Simulation summary

Fe5Co6Al (Immm) / r2SCAN+DMFT at 600 K with a fixed double counting, paramagnetic / paramagnetic DMFT band gap: 0.0 eV / max. local √⟨m_z²⟩ (DMFT): 2.70 Bohr magnetons / largest long-lived local moment along one axis in paramagnetic DMFT: 2.45 Bohr magnetons
SrScInCl6 (P-31c) / HSE06 / computed VBM–CBM gap: 3.60 eV
Li2Cr2(PO4)3 (P-1) / HSE06 / computed VBM–CBM gap: 0.88 eV
TbPtSn (P-62m) / r2SCAN / G: 59.3 GPa / elastic modulus: 153 GPa / Poisson's coefficient ν: 0.29 / ρ: 12.1 g/cc / incompressibility K: 120 GPa / universal anisotropy index A^U: 0.15